Calculated properties

| compound | space group | functional | remark | result |
|---|---|---|---|---|
| NdCrO4 | I41/amd | r²SCAN+U | - | cell volume 343.9 Å³; number of formula units Z 4 |
| zinc blende SnTe | - | DFT-r2SCAN | - | cell volume 368.5 Å³; number of formula units Z 4; volume per atom 46.06 Å³ |
| I4SSe8V4 | #129 | r²SCAN+rVV10 | - | cell volume 991.8 Å³; number of atoms in the cell 34; volume per atom 29.17 Å³ |
| RhWO5 | Pmma | DFT-PBEsol | doubtful | cell volume 157.8 Å³; number of formula units Z 2 |
| AlCaGaZn2 | #119 | DFT-PBEsol | - | cell volume (10 atoms) 184.7 Å³; volume per atom 18.47 Å³ |
| GeSiTiZr | #25 | DFT-PBEsol | - | cell volume 66.00 Å³; number of formula units Z 1 |
| Lu6In5GaO18 | Cm | r²SCANh | - | cell volume (Z = 2) 789.6 Å³ |
| CoCu2Pt3 | #25 | EAM (force field) | - | cell volume (Z = 1) 78.80 Å³ |
| HfO8Si2Ti | #119 | DFT-PBE | - | cell volume 253.0 Å³; number of atoms in the cell 24 |
| AgAl4IrSr2 | #38 | DFT-r2SCAN | - | cell volume (Z = 2) 366.9 Å³ |
| RuW2 | #123 | DFT-r2SCAN | - | cell volume (Z = 2) 91.50 Å³ |
| AgPt3Ru2 | #123 | DFT (LDA) | - | cell volume (6 atoms) 86.50 Å³; volume per atom 14.42 Å³ |
| BLiMgO3 | #15 | DFT-r2SCAN | - | cell volume (48 atoms) 453.6 Å³ |
| CdCu2GeSe2Te2 | #1 | DFT-HSE06 | - | cell volume (8 atoms) 208.2 Å³ |
| PdPtSb4 | #227 | DFT-PBEsol | - | cell volume 2239 Å³; number of atoms in the cell 96 |
| CuO4Re | #110 | DFT-PBEsol | - | cell volume (Z = 16) 1425 Å³ |
| Ge4S5Se3 | Cm | DFT-PBE | - | cell volume (24 atoms) 520.9 Å³ |
| Sr16Fe16O43 | P-1 | r²SCAN+U | - | cell volume (75 atoms) 942.8 Å³ |
| CuNdO3 | #167 | DFT-HSE06 | - | cell volume (hexagonal axes) 333.9 Å³; number of atoms in the cell 30 |
| CuLaSi2 | #63 | DFT-r2SCAN | - | cell volume 299.8 Å³; number of atoms in the cell 16 |
| Nb5Ge | Cmmm | DFT (LDA) | - | cell volume (12 atoms) 199.7 Å³ |
| AlCoS3 | #62 | DFT-r2SCAN | - | cell volume 375.8 Å³; number of atoms in the cell 20; volume per atom 18.79 Å³ |
| Co2RuSi4W2 | #156 | HSE03+SOC | - | cell volume (9 atoms) 128.4 Å³ |
| IrO7Y3 | #63 | DFT-PBEsol | - | cell volume 550.5 Å³; number of atoms in the cell 44 |